{"compound": "Ca5P8", "space_group": "C2/m", "method": "HSE06 + spin-orbit coupling", "Seebeck coefficient S (undoped, DOS scattering, 900 K) [μV/K]": -526}
{"compound": "Sc4MgSi2 (scandium magnesium silicide)", "space_group": "Ibam, orthorhombic", "method": "DFT (r2SCAN)", "mean atomic volume [Å3/atom]": 20.7}
{"compound": "AgCd2AlTe4", "space_group": "I-42m", "method": "r2SCAN+rVV10", "constant-volume specific heat (Cv, 298 K) [J g⁻¹ K⁻¹]": 0.220}
{"compound": "ErCuS2", "space_group": "Pnma", "system": "interstitial Er", "method": "r2SCAN with HSE06 band edges", "free-to-bound emission linewidth at 300 K (hole capture in charge state +2) [eV]": 0.33}
{"compound": "α-tetraphosphorus pentasulfide", "method": "r2SCAN+rVV10", "electron effective mass [m_e]": 1.20}
{"compound": "mercury(I) bromide", "space_group": "I4/mmm, tetragonal", "system": "on the lattice of HgCl", "method": "HLE17", "mh* (harmonic average over directions) [m_e]": 1.014}
{"compound": "Ta2MoSe4Te2", "space_group": "P3m1, trigonal", "method": "hybrid DFT (HSE06)", "density of electronic states g(E) within roughly 0.2 eV on either side of the Fermi level [states/eV per atom]": 0.552}
{"compound": "InGa2AlS6 (indium gallium aluminum sulfide)", "space_group": "C2/c, monoclinic", "system": "(001) facet, 12.4 Å film", "method": "hybrid DFT (HSE06)", "surface energy σ [J m-2]": 0.41}
{"compound": "AuInSb", "space_group": "F-43m", "method": "DFT (r2SCAN)", "calculated band gap [eV]": 0.00}
{"compound": "thortveitite-type zinc pyrovanadate", "method": "GW (G₀W₀@r2SCAN)", "calculated band gap [eV]": 3.80}
{"compound": "CdSnTeO6", "space_group": "P312", "method": "BEEF-vdW", "enthalpy of formation [eV/atom]": -1.29}
{"compound": "La3Pd2Sn4 intermetallic", "space_group": "C2/m, monoclinic", "method": "DFT (r2SCAN)", "La 5d PDOS at EF (states/eV/La atom)": 0.63, "La 4f PDOS at EF (states/eV/La atom)": 0.075, "Pd 4d PDOS at EF (states/eV/Pd atom)": 0.24, "Sn 5s PDOS at EF (states/eV/Sn atom)": 0.015, "Sn 5p PDOS at EF (states/eV/Sn atom)": 0.44}